First-principles data

| Crystal | Symmetry | System | Theory | Remark | Result |
|---|---|---|---|---|---|
| zinc telluride (ZnTe) | F-43m | Ta at an interstitial site | HSE06 hybrid DFT | - | ZPL for capture of a valence-band hole (initial charge state +1) 1.40 eV; dFC (hole capture, initial charge state +1) 0.26 eV; average phonon energy ⟨ħω⟩ for hole trapping at a defect of charge +1 18 meV; lower bound to the Huang-Rhys S factor for hole capture at a centre in charge state +1 14.6; classical NMP hole-capture barrier (initial charge state +1) 1.26 eV; photoluminescence peak energy for radiative recombination of a valence-band hole with the defect in charge state +1 1.14 eV |
| magnesium cyanamide (MgCN₂) | P6₃/mmc | Mg self-interstitial | r2SCAN with HSE06 band edges | - | E_ZPL (electron capture, initial charge +2) 2.91 eV; E_rel (e⁻ capture at q = +2) 1.31 eV; average phonon energy for electron capture in charge state +2 71 meV; lower limit of the Huang-Rhys parameter for electron capture at q = +2 18.4; classical electron capture barrier ΔEb (initial charge +2) 0.49 eV; Eem (radiative e⁻ capture, initial charge +2) 1.60 eV |
| MgSi₂B₁₂ | Pnma | substitutional Ga on the Si site, site 4c at 0.08 0.25 0.87 | r2SCAN with HSE06 band edges | - | E_ZPL (electron capture, initial charge 0) 1.47 eV; E_rel (e⁻ capture at q = 0) 0.33 eV; average phonon energy for electron capture in charge state 0 69 meV; lower limit of the Huang-Rhys parameter for electron capture at q = 0 4.7; classical electron capture barrier ΔEb (initial charge 0) 0.99 eV; Eem (radiative e⁻ capture, initial charge 0) 1.14 eV |
| 8H-SiC | P63mc | Si vacancy, site 2b at 1/3 2/3 0.12 | r2SCAN with HSE06 band edges | - | ZPL for capture of a valence-band hole (initial charge state +1) 1.47 eV; dFC (hole capture, initial charge state +1) 0.31 eV; photoluminescence peak energy for radiative recombination of a valence-band hole with the defect in charge state +1 1.16 eV; photoluminescence linewidth at room temperature for recombination of a valence-band hole with the defect in charge state +1 0.41 eV |
| V₂MgAg₂BaO₈ | P-3 | substitutional La on the Ba site | r2SCAN with HSE06 band edges | further charges may be stable | ZPL for capture of a valence-band hole (initial charge state 0) 3.48 eV; dFC (hole capture, initial charge state 0) 0.95 eV; average phonon energy ⟨ħω⟩ for hole trapping at a defect of charge 0 68 meV; lower bound to the Huang-Rhys S factor for hole capture at a centre in charge state 0 14.0; photoluminescence peak energy for radiative recombination of a valence-band hole with the defect in charge state 0 2.53 eV |
| beta-germanium disulfide | - | substitutional As on the Ge site, site 4e at 0.34 0.5 0.7 | r2SCAN+rVV10 with HSE06 band edges | - | E_ZPL (electron capture, initial charge +1) 1.85 eV; E_rel (e⁻ capture at q = +1) 0.83 eV; average phonon energy for electron capture in charge state +1 36 meV; lower limit of the Huang-Rhys parameter for electron capture at q = +1 23.1; classical electron capture barrier ΔEb (initial charge +1) 0.31 eV; Eem (radiative e⁻ capture, initial charge +1) 1.02 eV |
| magnesium telluromolybdate (MgMoTeO₆) | P2₁2₁2 | O self-interstitial | r2SCAN+rVV10 with HSE06 band edges | - | E_ZPL (electron capture, initial charge -1) 2.25 eV; E_rel (e⁻ capture at q = -1) 2.06 eV; average phonon energy for electron capture in charge state -1 49 meV; lower limit of the Huang-Rhys parameter for electron capture at q = -1 42.4; classical electron capture barrier ΔEb (initial charge -1) 0.00 eV |
| cobalt diphosphide (CoP₂) | P2₁/c | P vacancy defect, site 4e at 0.34 0.63 0.13 | r2SCAN with HSE06 band edges | - | ZPL for capture of a valence-band hole (initial charge state 0) 0.50 eV; dFC (hole capture, initial charge state 0) 0.06 eV; photoluminescence peak energy for radiative recombination of a valence-band hole with the defect in charge state 0 0.44 eV; photoluminescence linewidth at room temperature for recombination of a valence-band hole with the defect in charge state 0 0.13 eV |
| cadmium pyroborate (Cd₂B₂O₅) | P-1 | Cd self-interstitial | r2SCAN with HSE06 band edges | further charges may be stable | ZPL for capture of a valence-band hole (initial charge state 0) 3.14 eV; dFC (hole capture, initial charge state 0) 0.99 eV; average phonon energy ⟨ħω⟩ for hole trapping at a defect of charge 0 50 meV; lower bound to the Huang-Rhys S factor for hole capture at a centre in charge state 0 19.8; classical NMP hole-capture barrier (initial charge state 0) 1.17 eV; photoluminescence peak energy for radiative recombination of a valence-band hole with the defect in charge state 0 2.15 eV |
| Sr₃B₂S₆ | C2/c | Sr self-interstitial | r2SCAN with HSE06 band edges | further charges may be stable | ZPL for capture of a valence-band hole (initial charge state +1) 2.05 eV; dFC (hole capture, initial charge state +1) 0.62 eV; average phonon energy ⟨ħω⟩ for hole trapping at a defect of charge +1 37 meV; lower bound to the Huang-Rhys S factor for hole capture at a centre in charge state +1 16.8; classical NMP hole-capture barrier (initial charge state +1) 0.82 eV; photoluminescence peak energy for radiative recombination of a valence-band hole with the defect in charge state +1 1.43 eV |
| rhombohedral aluminum carbide | - | Al self-interstitial | r2SCAN with HSE06 band edges | further charges may be stable | E_ZPL (electron capture, initial charge +3) 1.15 eV; E_rel (e⁻ capture at q = +3) 0.39 eV; average phonon energy for electron capture in charge state +3 62 meV; lower limit of the Huang-Rhys parameter for electron capture at q = +3 6.2; classical electron capture barrier ΔEb (initial charge +3) 0.37 eV; Eem (radiative e⁻ capture, initial charge +3) 0.76 eV |
| MoNdO₄Br | P-1 | Mo-on-Nd antisite defect, site 2i at 0.1 0.36 0.23 | r2SCAN with HSE06 band edges | further charges may be stable | E_ZPL (electron capture, initial charge +1) 1.90 eV; E_rel (e⁻ capture at q = +1) 0.78 eV; average phonon energy for electron capture in charge state +1 62 meV; classical electron capture barrier ΔEb (initial charge +1) 0.40 eV; Eem (radiative e⁻ capture, initial charge +1) 1.12 eV; PL FWHM (300 K, electron capture, initial charge +1) 0.57 eV |
| pseudowollastonite (calcium metasilicate) | C2/c | substitutional F on the O site, site 8f at 0.15 0.15 0.19 | r2SCAN with HSE06 band edges | - | ZPL for capture of a valence-band hole (initial charge state -1) 4.50 eV; dFC (hole capture, initial charge state -1) 2.13 eV; average phonon energy ⟨ħω⟩ for hole trapping at a defect of charge -1 62 meV; lower bound to the Huang-Rhys S factor for hole capture at a centre in charge state -1 34.1; classical NMP hole-capture barrier (initial charge state -1) 0.66 eV; photoluminescence peak energy for radiative recombination of a valence-band hole with the defect in charge state -1 2.37 eV |
| ordered GeSe₀.₇₅S₀.₂₅ | P-1 | substitutional Ta on the Ge site, site 2i at 0.24 0.62 0.62 | r2SCAN+rVV10 with HSE06 band edges | - | E_ZPL (electron capture, initial charge +1) 0.80 eV; E_rel (e⁻ capture at q = +1) 0.52 eV; average phonon energy for electron capture in charge state +1 7 meV; lower limit of the Huang-Rhys parameter for electron capture at q = +1 70.5; classical electron capture barrier ΔEb (initial charge +1) 0.04 eV |
| pyrochlore-type scandium disilicate | - | O vacancy defect, site 48f at 0.43 0.12 0.12 | r2SCAN with HSE06 band edges | further charges may be stable | ZPL for capture of a valence-band hole (initial charge state +1) 4.07 eV; dFC (hole capture, initial charge state +1) 1.53 eV; average phonon energy ⟨ħω⟩ for hole trapping at a defect of charge +1 77 meV; lower bound to the Huang-Rhys S factor for hole capture at a centre in charge state +1 19.9; classical NMP hole-capture barrier (initial charge state +1) 1.06 eV; photoluminescence peak energy for radiative recombination of a valence-band hole with the defect in charge state +1 2.54 eV |
| yttrium oxyfluoride (YOF) | Pnma | F self-interstitial | r2SCAN with HSE06 band edges | further charges may be stable | E_ZPL (electron capture, initial charge 0) 5.48 eV; E_rel (e⁻ capture at q = 0) 1.52 eV; average phonon energy for electron capture in charge state 0 51 meV; lower limit of the Huang-Rhys parameter for electron capture at q = 0 30.0; classical electron capture barrier ΔEb (initial charge 0) 2.59 eV; Eem (radiative e⁻ capture, initial charge 0) 3.96 eV |
| wurtz-stannite ZnAg₂SiS₄ | - | S vacancy defect, site 2a at 0 0.39 0.85 | r2SCAN with HSE06 band edges | - | ZPL for capture of a valence-band hole (initial charge state -1) 2.14 eV; dFC (hole capture, initial charge state -1) 0.62 eV; average phonon energy ⟨ħω⟩ for hole trapping at a defect of charge -1 19 meV; classical NMP hole-capture barrier (initial charge state -1) 0.93 eV; photoluminescence peak energy for radiative recombination of a valence-band hole with the defect in charge state -1 1.52 eV; photoluminescence linewidth at room temperature for recombination of a valence-band hole with the defect in charge state -1 0.43 eV |
| alpha-zinc metaphosphate | - | substitutional In on the Zn site | r2SCAN with HSE06 band edges | further charges may be stable | ZPL for capture of a valence-band hole (initial charge state -1) 5.76 eV; dFC (hole capture, initial charge state -1) 1.49 eV; average phonon energy ⟨ħω⟩ for hole trapping at a defect of charge -1 63 meV; lower bound to the Huang-Rhys S factor for hole capture at a centre in charge state -1 23.9; classical NMP hole-capture barrier (initial charge state -1) 3.04 eV; photoluminescence peak energy for radiative recombination of a valence-band hole with the defect in charge state -1 4.26 eV |
| zinc vanadium oxide Zn₄V₂O₉ | P2₁ | substitutional F on the O site, site 2a at 0.01 0.18 0.08 | r2SCAN with HSE06 band edges | - | ZPL for capture of a valence-band hole (initial charge state 0) 2.92 eV; average phonon energy ⟨ħω⟩ for hole trapping at a defect of charge 0 73 meV |
| RbBe2P3O10 | C2/c | O vacancy, site 8f at 0.2 0.12 0.6 | r2SCAN with HSE06 band edges | further charges may be stable | E_ZPL (electron capture, initial charge +2) 5.15 eV; E_rel (e⁻ capture at q = +2) 4.33 eV; average phonon energy for electron capture in charge state +2 15 meV; lower limit of the Huang-Rhys parameter for electron capture at q = +2 291.1; classical electron capture barrier ΔEb (initial charge +2) 0.04 eV |
| tetragonal strontium tungstate | - | O self-interstitial | r2SCAN with HSE06 band edges | - | E_ZPL (electron capture, initial charge 0) 3.05 eV; E_rel (e⁻ capture at q = 0) 2.87 eV; average phonon energy for electron capture in charge state 0 43 meV; lower limit of the Huang-Rhys parameter for electron capture at q = 0 66.8; classical electron capture barrier ΔEb (initial charge 0) 0.00 eV |